Simulation summary

* ordered HgSe0.5Te0.5 [R3m]: PBEsol single-crystal elastic constant C44 12.07 GPa, Voigt-Reuss-Hill Poisson ratio ν_VRH 0.363, longitudinal wave velocity of the polycrystalline aggregate 2.841 km/s, polycrystalline shear wave velocity 1.318 km/s, Θ_D (elastic) 139.6 K
* MnAg2Au [I4/mmm]: r2SCAN worst-axis ρ_0λ 16.9 ×10⁻¹⁶ Ω m²
* K2PO2N [Cmcm]: r2SCAN hole effective mass along [001] 0.36 m₀, hole effective mass along the b axis 8.3 m₀, hole eff. mass (a direction) 36 m₀
* Mg2SnGeP4 [I-4], Ge vacancy: HSE06 (remark: further charges may be stable) (2+/0) thermodynamic transition level above the valence band edge 0.55 eV, (2+/0) thermodynamic transition level below the conduction band edge 1.73 eV, (0/2-) thermodynamic transition level above the valence band edge 1.85 eV, (0/2-) thermodynamic transition level below the conduction band edge 0.42 eV
* Ba3In8Ge3 [Immm]: r2SCAN reflectance (λ = 450 nm) 64 %, reflectance (λ = 550 nm) 64 %, reflectance (λ = 633 nm) 64 %, reflectance (λ = 650 nm) 64 %
* Cm2O2(SO4) [C2/c]: r²SCAN shifted to the HSE06 gap refractive index n at 589 nm for polarisation normal to (100) 1.90, RI at 589 nm (along c) 1.94, refractive index at 589 nm for light polarized along b 1.94
* Ti4InC2Se [P-6m2]: SevenNet-l3i5 (machine-learned potential) lowest Γ-point phonon frequency excluding acoustic modes (imaginary reported as negative) 60.24 1/cm
* SrBiO2Br [Cmcm]: r2SCAN 4p-projected electron count per Br site in the occupied bands 5.7, occupied Br 4p band center relative to the valence band maximum -1.88 eV
* LiFe2O3 [Pnna]: r²SCAN+U net magnetization 0.00 Bohr magnetons per atom
* KTl8YTe6 [I4/m]: HSE06 calculated direct band gap 1.06 eV
* CaAg2Ga4 [C2/m]: r2SCAN reflectance (λ = 450 nm) 66 %, reflectance (λ = 550 nm) 67 %, reflectance (λ = 633 nm) 66 %, reflectance (λ = 650 nm) 67 %
* Ba2SnSb2 [Cmc2_1]: r²SCAN+rVV10 Ba root mean square displacement (1D RMSD) at 298 K 0.125 Å, Sn root mean square displacement (1D RMSD) at 298 K 0.122 Å, Sb root mean square displacement (1D RMSD) at 298 K 0.122 Å
* HfTi3N4 [Pm-3m], at 300 K: r2SCAN cubic-to-harmonic force ratio in percent at classical thermal displacements 12, percentage contribution of four-phonon processes to the scattering of heat-carrying phonons 11, percentage of lattice thermal conductivity from wave-like tunnelling 1
* SRO (SrRuO3) [Cmcm]: r2SCAN hole eff. mass (a direction) 0.74 m₀, hole effective mass along [001] 21 m₀
* Ca4Mg3FeSi8O24 [P1]: HSE06 calculated bandgap energy 3.93 eV
* Fe2CuAl2 [I4/mmm]: r2SCAN cell volume per atom 12.6 Å^3/atom
* cubic PbS(100)/hexagonal NaO(10-10): r²SCAN+rVV10 work of separation W_sep 0.740 J m-2, closest atomic contact across the interface 2.51 Å, potential step due to the interface dipole 1.74 eV
* RhAs2 [P21/c], holes: HSE06+SOC Seebeck coefficient at 600 K and a carrier concentration of 1e+18 cm⁻³ 615 uV/K, Seebeck coefficient at 600 K and a carrier concentration of 1e+19 cm⁻³ 445 uV/K, Seebeck coefficient at 600 K and a carrier concentration of 1e+20 cm⁻³ 254 uV/K, Seebeck coefficient at 600 K and a carrier concentration of 1e+21 cm⁻³ 85 uV/K
* Ag2F5 [C2/m]: r2SCAN upper limit of the phonon spectrum 624 1/cm, highest long-wavelength LO phonon frequency ω_LO 610 1/cm, centroid of the phonon DOS 242 1/cm, Debye temperature from the first moment of the phonon density of states 464 K, width of the largest phonon bandgap 45 1/cm, E_ZPE 44.9 meV atom⁻¹
* K2PtP2 [Cmcm]: optPBE-vdW calculated minimum direct band gap 0.706 eV
* (1 1 0) Nd2Ni2In surface [P4/mbm], terminated by a half-occupied layer of Nd over Ni: r2SCAN work function 3.33 eV
* MgRh2P [Pnma]: r2SCAN proportion of the positive part of the thermal expansion coefficient α at 300 K cancelled by phonons with Grüneisen parameter γ < 0, from the r2SCAN functional 0.00 %, r2SCAN full-QHA average linear CTE at 300 K 12.3 ×10⁻⁶ K⁻¹, (∂T/∂P)_S at 300 K (r2SCAN) 3.88 K/GPa
* Mg2La3In [P4/mmm]: SevenNet-0 (machine-learned potential) cell volume per atom 31.1 Å^3/atom
* LaOBr/GaSe heterobilayer: r²SCAN+rVV10 areal binding energy 10.7 meV Å⁻², separation between the two sheets 3.56 Å, interface dipole barrier -0.0538 eV